Calculated properties

r2SCAN+rVV10+SOC predicts that Ag7Zr6F31 (space group R-3) (-0.5% uniaxial strain along [11-20]) has an electron effective mass of 0.72 m0.
DFT (r2SCAN) predicts that the 193Ir Mössbauer spectrum of NiRh9Ir2 (space group P4/mmm) has an Ir Mössbauer isomer shift with respect to iridium metal of 0.71 mm/s.
r2SCAN+rVV10 gives AgBSe2 (space group P-1) a stiffness coefficient c44 of 8.1 GPa, a stiffness coefficient c55 of 5.9 GPa, a stiffness coefficient c66 of 13.4 GPa, a stiffness coefficient c14 of -2.3 GPa, a stiffness coefficient c15 of 0.7 GPa and a stiffness coefficient c16 of -4.5 GPa.
HSE06+SOC gives electrons as charge carriers in GeO2 (germanium dioxide) (space group C2, no. 5) a Seebeck coefficient at 300 K and a carrier concentration of 1e+18 cm⁻³ of -398 μV K⁻¹, a Seebeck coefficient at 300 K and a carrier concentration of 1e+19 cm⁻³ of -208 μV K⁻¹ and a Seebeck coefficient at 300 K and a carrier concentration of 1e+20 cm⁻³ of -66 μV K⁻¹.
r2SCAN+rVV10 gives amorphous Si67Zr18Al15 oxide (remark: a learned potential made the glass) a phonon heat capacity Cv(500 K) in the harmonic approximation of 0.840 J/g·K and a phonon heat capacity Cv(600 K) in the harmonic approximation of 0.890 J/g·K.
r2SCAN+rVV10 predicts that a film of CsCl-type PrCd (111) on C15 NdPt2 (111), coincidence cell 2 has a work per unit area to separate the interface into two free surfaces of 3.43 J/m², a minimum interfacial distance of 2.93 Å and a Φ(PrCd) − Φ(NdPt2) of -1.45 eV.
DFT (r2SCAN) gives a (113)-oriented surface of Ce2IrIn8 (space group P4/mmm, no. 123) (terminated by 2 In, with CeIn beneath) a work function Φ of 3.84 eV.
DFT (r2SCAN) predicts that PdPtSb4 (space group P21/c) has an unscreened free-carrier plasma energy ħω_p of 2.19 eV, a minimum principal-axis bare plasma energy ħω_p,min of 2.11 eV, a lowest plasmon frequency of 16.69 eV, an opaque-surface solar absorptance α_sol of 42 %, a luminous transmittance of a 10 nm thick film of 12 % and a hyperbolic bandwidth of 0.00 eV.
r2SCAN with HSE06 band edges predicts that the point defect H_{i} in La2Ag2O2TeSe (space group P4mm, no. 99) (in the growth that favours it most) (remark: further charges may be stable) has a defect formation energy at mid-gap of 1.82 eV.
DFT (r2SCAN) predicts that a (01-12)-oriented surface of Ba2LaSbO6 (space group R-3, no. 148) (terminated by 2 O, with LaSb beneath, from the bulk band edges) has a surface electron affinity of 0.33 eV.
r2SCAN+rVV10 predicts that Cs3Pb2CeSe6 (space group C2/m, no. 12) has a nearest-neighbour Ce–Se distance of 2.87 Å, a nearest-neighbour Pb–Se distance of 3.02 Å and a nearest-neighbour Cs–Se distance of 3.55 Å.
r2SCAN+rVV10 predicts that Al0.57Si0.43O0.703N0.675 glass (remark: a learned potential made the glass) has a phonon heat capacity Cv(500 K) in the harmonic approximation of 0.987 J/g·K and a phonon heat capacity Cv(600 K) in the harmonic approximation of 1.05 J/g·K.